DFT results

compound  symmetry  functional  electron occupation of the 5p subshell per indium atom  barycentre of the filled part of the In 5p band referenced to the Fermi energy [eV]
Sr2NiAuIn4  Amm2  r²SCAN  2.4  -2.56